cubic AlFeNiPt [F-43m]
functional: PBE
unit cell volume (16 atoms): 212.9 Å³

tetragonal Mo2Ta3 [I4/mmm]
functional: r²SCAN
unit cell volume (10 atoms): 169.0 Å³

tetragonal NbTaTe [P4/nmm]
functional: PBE
unit cell volume: 135.4 Å³
number of formula units Z: 2

trigonal SeTeTi [P3m1]
functional: LDA
unit cell volume (Z = 1): 67.19 Å³
volume per atom: 22.40 Å³

Sr3Cu2Al7 [R-3m]
functional: r²SCAN
unit cell volume (hexagonal axes): 745.9 Å³
number of formula units Z: 3

monoclinic CuNiO2 [C2/m]
functional: r2SCAN+rVV10
remark: doubtful
unit cell volume: 75.35 Å³
number of atoms in the cell: 8

Al2RuVO6 [R3]
functional: r2SCAN+U
unit cell volume (hexagonal axes, 30 atoms): 282.3 Å³

rhombohedral C2HfMoW [R3m]
functional: r²SCAN
unit cell volume (hexagonal axes): 189.6 Å³
number of atoms in the cell: 15
volume per atom: 12.64 Å³

orthorhombic AlBiO3 [Pcca]
functional: HSE06
unit cell volume: 267.3 Å³
number of atoms in the cell: 20
volume per atom: 13.37 Å³

tetragonal N2OScZr2 [I4/mmm]
functional: PBE
unit cell volume: 142.6 Å³
number of formula units Z: 2
volume per atom: 11.88 Å³

hexagonal titanium monocarbide (TiC) [P-6m2]
functional: WC
unit cell volume (2 atoms): 21.13 Å³

AlB3As4 [Pmm2]
functional: GFN1-xTB (tight binding)
unit cell volume: 142.3 Å³
number of formula units Z: 1